Computed values

Calculations on Ba2Sr2In2N (I41/amd) with r²SCAN yield a unit-cell volume (Z = 4) of 900.5 Å³.
Calculations on Nb7Pt6 (R-3m) with r²SCAN yield a unit-cell volume (hexagonal axes) of 663.5 Å³, a number of atoms in the cell of 39 and a volume per atom of 17.01 Å³.
With r²SCAN, we obtain for Sc4ZrZn5 (P4/mmm) a unit-cell volume of 184.3 Å³, a number of formula units Z of 1 and a volume per atom of 18.43 Å³.
Calculations on AuAg2Se2 (C2/m) with PET-OMat-S (machine-learned potential) (remark: doubtful: it relaxed to a cell whose proportions differ from the given one's by over 8%) yield a unit-cell volume (20 atoms) of 531.9 Å³.